Simulation summary

With r2SCAN+rVV10 and r2SCAN, we obtain for InSbS (Cm) an elastic constant (C46) of 7.4 GPa.
With r2SCAN+rVV10 with HSE06 band edges, we obtain for CuHg2AlSe4 (I-4) a p type limit above valence band of 0.18 eV and a n type limit below conduction band of -0.04 eV.
Calculations on Sc2NbC2 (R-3m) with r2SCAN yield a mean interband ε2 from 800 to 2500 nm of 18.
With r2SCAN, we obtain for Cd3Hg2S3Se2 (R3m) a volume of 27.0 Å³ per atom.
Calculations on C16H14BrCuN2O (P-1) with r2SCAN+rVV10 yield a field gradient Vzz (Cu) of -5.06 ×10²¹ V/m², a field gradient's asymmetry (Cu) of 0.39, a quadrupole coupling size (Cu) of 26.9 MHz, a highest NQR line (Cu) of 13.8 MHz, a field gradient Vzz (O) of -12.8 ×10²¹ V/m² and a field gradient's asymmetry (O) of 0.31.
Calculations on MnCr2Se3S (Cm) with r2SCAN yield a Curie Weiss temperature of -94 K.
With PBEsol, we obtain for RuCo5Cu2 (Immm) a density of states within about 0.2 eV of the Fermi level of 1.245 states/eV per atom, a spin polarisation near the Fermi level of -43.30 % and a largest spin moment on one atom of 1.552 μB.
With r2SCAN+D3(BJ), we obtain for CaSbO2Cl (P21/m) a hole mass (harmonic mean over directions) of 1.192 m_e.
With HSE06 with spin–orbit coupling, we obtain for Si0.25Ge0.75/Si0.8125Ge0.1875 on Si0.25Ge0.75(001) an electron barrier from the first layer into the second of -0.547 eV, a hole barrier from the first layer into the second of 0.306 eV, a computed first layer's gap of 0.925 eV and a computed second layer's gap of 0.684 eV.
With r2SCAN+U+rVV10, we obtain for TlSrCrCl6 (P-31c) a distance to the next valence band of its spin of 0.22 eV.
Calculations on LaYN2 (P4/mmm) (1 + 1 superlattice) with PBEsol yield a density of states within about 0.4 eV of the Fermi level of 0.195 states/eV per atom.
Calculations on Si3C (R-3m) with BEEF-vdW yield a density of states within about 0.2 eV of the Fermi level of 0.127 states/eV per atom.
Calculations on electrons in MgIn2O4 (magnesium indium oxide) (P4122) with HSE06 with spin–orbit coupling yield a Seebeck coefficient at 300 K (doping 1e+18 per cm³) of -323 μV/K, a Seebeck coefficient at 300 K (doping 1e+19 per cm³) of -143 μV/K and a Seebeck coefficient at 300 K (doping 1e+20 per cm³) of -39 μV/K.
With r2SCAN+U, we obtain for HoMnO3 (holmium manganite) (Pnma) a rms displacement along one axis at 298 K (Ho) of 0.066 Å, a rms displacement along one axis at 298 K (Mn) of 0.062 Å and a rms displacement along one axis at 298 K (O) of 0.075 Å.
Calculations on the point defect N_O in Nb2P4O15 (P21) (Wyck. 2a, frac. coords. 0.48 0.77 0.72) with r2SCAN with HSE06 band edges yield a transition level above valence band (+2/+1) of 1.54 eV, a transition level below conduction band (+2/+1) of 3.80 eV, a transition level above valence band (+1/-1) of 2.66 eV and a transition level below conduction band (+1/-1) of 2.68 eV.
Calculations on Sc3MgAl (Cmcm) with r2SCAN yield an electrons per atom (filled shells, Sc 3d) of 1.9, a band centre from the Fermi level (filled shells, Sc 3d) of -1.15 eV, an electrons per atom (filled shells, Al 3p) of 3.0 and a band centre from the Fermi level (filled shells, Al 3p) of -2.01 eV.